Simulation summary

crystal & space group & method & remark & result & experiment \\
\hline
Al$_{3}$Ge$_{2}$Lu$_{3}$Pd & P-62m, hexagonal & r2SCAN+rVV10 & - & density 8.55 g/cm³; energy above competing phases -48 meV/atom; cohesive energy 5.03 eV/atom; states at Fermi level 0.33 per eV per atom & - \\
Cr$_{2}$O$_{6}$U & P-31m, trigonal & r2SCAN+U & - & density 7.25 g/cm³; energy above competing phases -17 meV/atom & Cr2O6U (phase not stated): density 7.31 g/cm³ (calculated from X-ray cell, powder X-ray diffraction) \\
amorphous Si48Y31La13Ti8 oxynitride with 32% N & - & a learned potential & - & density 4.218 g/cm³; number density 74.427 atoms/nm³; mean coordination of the cations 5.330 & - \\
Ge$_{2}$HfTi$_{3}$ & I4mm, tetragonal & r²SCAN & - & density 7.630 g/cm³; mean distance to the nearest neighbour 2.687 Å; lattice constant a 3.735 Å; lattice constant c 14.59 Å; mean distance from the Hf site to its 5 nearest neighbours 2.719 Å & - \\
CuDyNiSi$_{2}$ & P4/nmm, tetragonal & r²SCAN & - & density 7.51 g/cm³; energy above competing phases -3 meV/atom; states at Fermi level 0.37 per eV per atom & - \\
amorphous HfMgON (26.1 at.% Hf, 12.9 at.% Mg, 53.1 at.% O and 7.9 at.% N) & - & r2SCAN+rVV10 & a learned potential made the glass & density 8.11 g/cm³ & - \\
Au$_{3}$MgNiPt$_{5}$ & Pmm2, orthorhombic & r²SCAN & - & density 17.66 g/cm³; energy above competing phases 58 meV/atom; cohesive energy 4.73 eV/atom; states at Fermi level 0.72 per eV per atom & - \\
B$_{2}$Fe$_{2}$Y & I4/mmm, tetragonal & r²SCAN & - & density 6.19 g/cm³; energy above competing phases 48 meV/atom; cohesive energy 5.51 eV/atom; states at Fermi level 0.33 per eV per atom & - \\